Task: estimate the GGA-PBEsol result for Zn₄S₃Te (space group P3m1).
Answer: unit-cell volume 170.2 Å³, number of atoms in the cell 8 and volume per atom 21.28 Å³

Task: estimate the GGA-PBEsol result for CsErSe2 (space group R-3m).
Answer: unit cell volume (hexagonal axes) 375.7 Å³ and number of atoms in the cell 12

Task: estimate the MACE-MPA-0 (machine-learned potential) result for YTaO4 (space group P-4m2).
Answer: cell volume V 70.06 Å³ and number of formula units Z 1

Task: estimate the r2SCAN+SOC result for Mg₃ZnGa₂Al₃ (space group P6̄2m).
Answer: unit cell volume 161.0 Å³ and number of atoms in the cell 9

Q: What does r²SCAN give for zinc-blende AlP (space group F4̄3m)?
A: The unit cell volume (8 atoms) is 163.9 Å³ and the volume per atom is 20.49 Å³.

Task: estimate the r²SCAN result for ScNi₃As₂ (space group C2/m).
Answer: volume of the conventional unit cell 499.7 Å³, number of formula units Z 6 and volume per atom 13.88 Å³

Q: What does r²SCAN give for Tl2Ba2O3 (space group I213)?
A: The volume of the conventional unit cell is 590.2 Å³, the number of atoms in the cell is 28 and the volume per atom is 21.08 Å³.

Task: estimate the r²SCAN result for Pt₂CoGa (space group P4/mmm).
Answer: unit cell volume (4 atoms) 56.16 Å³

Q: What does r2SCANh give for Hg2GeSiP4 (space group I-4)?
A: The cell volume is 345.6 Å³ and the number of atoms in the cell is 16.

Task: estimate the LDA result for HfTi₂NbN₄ (space group P3m1).
Answer: unit cell volume 79.42 Å³ and number of formula units Z 1

Task: estimate the PBE+D3 result for ZnSe (space group Cmc2₁).
Answer: cell volume V 186.5 Å³ and number of atoms in the cell 8

Q: What does GGA-PBEsol give for Zn₄Se₃Te (space group P3m1)?
A: The volume of the unit cell is 189.7 Å³ and the number of atoms in the cell is 8.

Q: What does GGA-PBE give for MgZnSe2 (space group P-4m2)?
A: The volume of the unit cell is 100.9 Å³ and the number of formula units Z is 1.

Q: What does PET-MAD-S 1.6+D3(BJ) (machine-learned potential) give for InGa₂Sb₃ (space group Imm2)?
A: The cell volume V is 363.7 Å³, the number of atoms in the cell is 12 and the volume per atom is 30.31 Å³.

Task: estimate the r2SCAN+U result for CuMg(SO₄)₂ (space group P2₁/c).
Answer: volume of the conventional unit cell 276.5 Å³ and number of formula units Z 2

Q: What does r²SCAN give for GaAsO₄ (space group P2₁/c)?
A: The unit cell volume (12 atoms) is 113.9 Å³.